Q: What does PBEsol give for hafnium titanium tantalum nitride (Hf2TiTaN4) (space group I-4m2)?
A: The volume is 10.7 Å³/atom.

Q: What does r2SCAN give for BaSrSn4As4 (space group P-6m2) (no spin)?
A: The volume is 28.9 Å³/atom.

Task: estimate the r2SCAN+rVV10 result for the Li-Ca-Sn compound Li2CaSn (space group Fm-3m).
Answer: formation energy -0.59 eV/atom

Task: estimate the r2SCAN result for KLi2FeO3 (space group Cmcm).
Answer: density 3.11 g/cm³, energy above competing phases 60 meV/atom and cohesive energy 4.27 eV/atom